First-principles data

H4Pb2CuO4Cl2 (P4mm) / PBEsol+SOC (remark: other calculations of this phase find no net moment) / magnetic moment per formula unit: 1.00 μB
VFe (P4/nmm) / AM05 (remark: other calculations of this phase find no net moment) / magnetic moment per formula unit: 1.46 μB
Rh$_{5}$As$_{4}$P (Pnma) / r²SCAN+rVV10 / magnetic moment per formula unit: 0.00 μB
LaPd$_{2}$Sb$_{2}$ (P4/nmm) / r²SCAN / magnetic moment per formula unit: 0.00 μB